DFT results

r2SCAN predicts that TaY3O7 in Cmcm has a conventional cell volume (44 atoms) of 579.8 Å³.
r2SCAN predicts that Fe3Ba2O7 in R3m has a conventional cell volume (hexagonal axes, Z = 6) of 1322 Å³.
PBEsol gives Sr4Po3S in Pm-3m a conventional cell volume of 287.1 Å³ and a number of formula units Z of 1.
r2SCAN+SOC gives Hf2Ta3N4 in P-3m1 a conventional cell volume of 107.5 Å³ and a number of atoms in the cell of 9.
LDA predicts that Ba4AsSe2I in P2/m has a conventional cell volume of 286.9 Å³ and a number of atoms in the cell of 8.
LDA predicts that Zn2Co2Ge in P-3m1 has a conventional cell volume (5 atoms) of 63.99 Å³.
r2SCAN gives AlInY3 in Cmcm a conventional cell volume (Z = 4) of 535.8 Å³.
HSEsol gives Au2Y2Te in P-6m2 a conventional cell volume of 129.5 Å³ and a number of atoms in the cell of 5.
PBE gives Al5Co2Ir3 in C2/m a conventional cell volume (Z = 2) of 260.0 Å³.
SevenNet-l3i5 (machine-learned potential) predicts that Zr3IrPdIn3 in P-6 has a conventional cell volume of 167.4 Å³, a number of atoms in the cell of 8 and a volume per atom of 20.93 Å³.
rVV10 gives BiCu2AgSe4 in Fmm2 a conventional cell volume of 833.6 Å³ and a number of atoms in the cell of 32.
PBE+U gives Li2Cr2TeO6 in C2/m a conventional cell volume of 256.3 Å³ and a number of atoms in the cell of 22.